Computed values

DFT-r2SCAN run on Lu2Te3 (Fddd, No. 70) finished: electron DOS mass = 0.90 m_e, hole density-of-states effective mass = 0.86 m_e, minimum CB to CB+1 separation ΔE_min around the CBM = 0.00 eV, lightest principal electron mass = 0.32 m_e, effective electron mass m_n* in the direction of largest mass = 0.36 m_e, abs(E_c↑ − E_c↓) = 0.00 eV
a calculation of effective masses (r²SCAN on HSE06's structure, without spin-orbit coupling) run on BeZn5Se4Br4 (P222, No. 16) finished: electron DOS mass = 0.43 m_e, hole density-of-states effective mass = 1.86 m_e, average effective mass of holes = 1.02 m_e, minimum CB to CB+1 separation ΔE_min around the CBM = 0.84 eV, lightest principal electron mass = 0.20 m_e, effective electron mass m_n* in the direction of largest mass = 18.19 m_e